DFT results

* LiCu2BiS4 (space group No. 121), +0.75% (001) biaxial strain: r2SCAN (remark: without LO-TO splitting) top optical phonon 397 cm-1
* MgPd4H4 (121) surface (space group No. 87), alternative termination: r2SCAN surface energy 0.9 J/m2
* Cr2NbV3(PO4)6 (space group No. 1): r²SCAN+U theoretical least direct gap slope with log volume 7.52 eV, log moment slope with log volume 0.17, hydrostatic bulk modulus 133 GPa
* BaCuHgF6 (space group No. 5): r2SCAN magnetisation 0.077 T
* TaIr2Cu (space group No. 123), neutral tantalum on the copper site (Ta_Cu), 32 atoms per supercell: rev-vdW-DF2 density of states within about 0.4 eV of the Fermi level 0.424 states/eV per atom
* Ba3CaSe4 (space group P4/mmm): r²SCAN+rVV10 distance to the next valence band 0.00 eV
* melt-quenched amorphous Ga23Ge10Se54S13 (at.%): r²SCAN+rVV10 (remark: a learned potential made the glass) density 4.233 g/cm³, Young's modulus 26.352 GPa, mean coordination 2.893, mean bond length 2.382 Å, formation energy -0.394 eV/atom
* ordered Ge0.125Si0.875 (space group No. 115): GW (G0W0@PBE) theoretical band gap 1.0 eV
* Sr2NbVO6 (space group I4/m): r²SCAN+U electrons per atom (filled shells, Nb 4d) 2.6, band centre from the valence band top (filled shells, Nb 4d) -5.43 eV, electrons per atom (filled shells, V 3d) 3.1, band centre from the valence band top (filled shells, V 3d) -2.48 eV, electrons per atom (filled shells, O 2p) 5.1, band centre from the valence band top (filled shells, O 2p) -3.96 eV
* La3NiPd3 (space group No. 44): r2SCAN electrons per atom (filled shells, La 5d) 2.1, band centre from the Fermi level (filled shells, La 5d) -2.24 eV, electrons per atom (filled shells, La 4f) 0.2, band centre from the Fermi level (filled shells, La 4f) -2.16 eV, electrons per atom (filled shells, Ni 3d) 8.9, band centre from the Fermi level (filled shells, Ni 3d) -1.54 eV
* Nb2O5(100)/ferroelectric orthorhombic HfO2(210) interface: r²SCAN+rVV10 with HSE06 band edges valence offset (film less substrate) -0.22 eV, conduction offset (film less substrate) -2.16 eV
* lead diselenide (space group No. 205): r²SCAN+rVV10 mean Bader charge (Pb) 0.94 e, mean Bader charge (Se) -0.47 e
* Ir/InAlP2(110): r2SCAN interface energy 0.554 J/m²
* AgHgSI (space group No. 19): r²SCAN+rVV10 shifted to the HSE06 gap theoretical onset above band gap 0.14 eV, onset of direct absorption at 10 per μm 3.49 eV, direct absorption at 589 nm 0.00 per μm, efficiency of an ideal solar cell 0.5 μm thick by direct absorption 10.6 %
* Fe3GaC (space group R-3m): r2SCAN shear modulus 79 GPa, Young's modulus 203 GPa
* Nb4CuC2S (space group No. 187): r2SCAN mean Bader charge (Nb) 1.47 e, mean Bader charge (Cu) -0.85 e, mean Bader charge (C) -1.89 e, mean Bader charge (S) -1.26 e
* CaNi2O4 (space group No. 15): r²SCAN+U electron mass (at 6° from a) 2.4 m_e, electron mass (along b) 2.6 m_e, electron mass (at 6° from the normal to the ab plane) 9.6 m_e
* Ca6MoO8 (space group I4/mmm): r²SCAN+U electron density of states mass 3.8 m_e, effective density of conduction states at 300 K 1.8e+20 per cm³, distance to the next conduction band of its spin 0.89 eV, hole mass 46 m_e, hole density of states mass 21 m_e, effective density of valence states at 300 K 2.4e+21 per cm³
* Hf8C4N3 (space group C2/m), Nb substituting for Hf (next to 4 C and 1 N), 1 in 16: r2SCAN lattice constant a 9.148 Å, lattice constant b 9.152 Å, lattice constant c 6.469 Å, mean distance from the doped site to its 5 nearest neighbours 2.264 Å, change in volume per atom -0.664 %
* MgCd3O4 (space group P-43m), In on Cd's site, in the growth that favours it most: r²SCAN with HSE06 band edges (remark: Its formation energy is below zero at every Fermi level, so either the crystal takes up this defect in bulk, or a competing phase that would limit it isn't listed) formation energy with Fermi level at valence band top (charge +1) -2.38 eV, formation energy with Fermi level at valence band top (charge 0) -0.58 eV
* CaCu2F12 (space group No. 115): r²SCAN+rVV10 density 3.34 g/cm³
* ScIr2Ga4 (space group No. 166): HSE06 density of states within about 0.4 eV of the Fermi level 0.358 states/eV per atom
* RbGaGe (space group P63/mmc): HSE06 energy of formation -0.2 eV/atom
* titanite-type CaGe2O5 (space group No. 15), copper replacing calcium (Cu_Ca), on 1 of 4 sublattice sites: HSE06 (remark: doubtful) theoretical widest gap near the Fermi level 3.525 eV
* TaNb5N6 (space group P-6): OFR2 energy of formation -1.4 eV/atom
* YZnF5 (space group No. 15), at 300 kelvin: r2SCAN frequency below which heat is carried (50%) 69 cm-1, frequency below which heat is carried (90%) 265 cm-1
* MgCo7B16O32 (space group No. 5): r²SCAN+U density 4.22 g/cm³, energy above competing phases 48 meV/atom
* Th2N2Te(101)/InN(10-10) interface: r²SCAN+rVV10 with HSE06 band edges valence offset (film less substrate) 1.24 eV, conduction offset (film less substrate) 2.60 eV
* Na2InH5 (space group No. 123): HSE06 density 2.307 g/cm³, mean distance to the nearest neighbour 2.117 Å, lattice constant a 5.653 Å, lattice constant c 3.736 Å, mean distance from the In site to its 6 nearest neighbours 1.911 Å
* LiFe(PO4)(OH) (space group P-1): r²SCAN+U and HSE06 strongest infrared line 1035 cm-1, strongest infrared line's intensity 1188 km/mol, total infrared intensity 8100 km/mol, highest polar longitudinal frequency 3498 cm-1
* bismuth selenide bromide (space group No. 62): r²SCAN+rVV10 field gradient Vzz (Bi) -32.7 ×10²¹ V/m², field gradient's asymmetry (Bi) 0.21, quadrupole coupling size (Bi) 333 MHz, highest NQR line (Bi) 55.4 MHz, field gradient Vzz (Se) 8.64 ×10²¹ V/m², field gradient's asymmetry (Se) 0.84
* Y2ZnNiO6 (space group No. 148): r²SCAN+U bulk over shear modulus 2.99, longitudinal sound speed 6.31 km/s, transverse sound speed 3.03 km/s, mean sound speed 3.41 km/s, Debye temperature 461 K, minimum lattice thermal conductivity 1.4 W/(m K)